DFT results

## Cs2NaTmBr6 [Fm-3m]
r2SCAN+rVV10 results
me*: 1.40 m_e

## BeZn5Se6 [P3m1]
SOGGA results
me*: 0.11 m_e

## TmHI2 [R3m, #160]
r2SCAN+rVV10 results
me*: 0.73 m_e

## ordered Cs1.5K0.5AuP [Pm, #6]
r2SCAN+D4 results
me*: 0.43 m_e

## Na2KBO3 [Pmmn, #59]
DFT (r2SCAN) results
me*: 0.52 m_e

## La2OSe2 [Cmc2_1, #36]
HISS+SOC results
me*: 0.56 m_e

## WAmSrNaO6 [Cm, #8]
DFT (r2SCAN) results
me*: 9.00 m_e

## SnAg2MgS4 [I-4, #82]
DFT-PBEsol results
me*: 0.14 m_e

## GaBr2I [C2/m, #12], keeping the ScBr2I lattice
DFT (r2SCAN) results
me*: 0.45 m_e

## Mg3WN4 [Pmn21]
DFT (r2SCAN) results
me*: 3.70 m_e

## BiAlSr2O6 [I4/m, #87]
DFT (r2SCAN) results
me*: 0.38 m_e

## Ca3MgFe2C6O18 [P-1, #2]
r2SCAN+U results
me*: 6.20 m_e

## BiMg3I3 [Pm, #6]
DFT (r2SCAN) results
me*: 0.22 m_e

## V2EuBa2O8 [R-3m, #166]
DFT (r2SCAN) results
me*: 2.10 m_e

## C4H3Br3N2 [P-1, #2]
r2SCAN+rVV10 results
me*: 1.50 m_e

## GeB2ZrS3O3 [P1]
hybrid DFT (HSE06) results
me*: 1.78 m_e

## HoH2Br [R-3m, #166]
r2SCAN+rVV10 results
me*: 0.81 m_e

## K3NdP2O8 [P2_1/m, #11]
DFT (r2SCAN) results
me*: 1.00 m_e

## Al2ScLaO6 [P4/mmm, #123], P = 9 GPa
DFT-PBEsol results
me*: 0.70 m_e

## Bi3AsO7 [C222_1, #20]
DFT (r2SCAN) results
me*: 0.53 m_e

## WTaBa2O6 [Fm-3m, #225]
r2SCAN+U results
me*: 0.64 m_e

## Au2Ca2SeTeF2 [P4mm, #99]
hybrid DFT (HSE06) results
me*: 0.25 m_e

## CuCdBr4 [P21/c]
r2SCAN+rVV10 results
me*: 12.00 m_e

## Na2H16SO12 [P-1, #2], under biaxial strain of +0.75% in the (001) plane
DFT (LDA) results
me*: 0.52 m_e